Calculated properties

crystal & symmetry & functional & result \\
\hline
melilite-type La$_2$Be$_2$GeO$_7$ & - & r²SCAN & volume of the unit cell 293.3 Å³; number of formula units Z 2 \\
KCdCrO3 & P3m1 & r²SCAN & volume of the unit cell (Z = 1) 76.20 Å³ \\
ordered Hg$_{0.4}$Zn$_{0.6}$S$_{0.6}$Te$_{0.4}$ & Cm & GGA-PBEsol & volume of the unit cell 495.8 Å³; number of atoms in the cell 20 \\
HfSnSSe$_3$ & Cm & r²SCAN+rVV10 & volume of the unit cell (Z = 2) 304.2 Å³ \\